{"formula": "gadolinium yttrium vanadium oxide GdY3V4O16", "sg": "C222, No. 21", "case": "at 300 K", "xc": "r²SCAN", "median free path (heat carriers) [nm]": 33, "median speed (heat carriers) [km/s]": 3.3, "median lifetime (heat carriers) [ps]": 8.2}